Computed values

Compound; Symmetry; Theory; Energy gain of the most stable altermagnetic configuration over the lowest non-altermagnetic one [meV per magnetic atom]
copper monoxide; R-3c, no. 167; r2SCAN+U; -3.2